{"formula": "LaTcRhSi2", "sg": "#119", "xc": "r2SCAN", "average interband contribution to Im(ε) in the 800–2500 nm range": 22}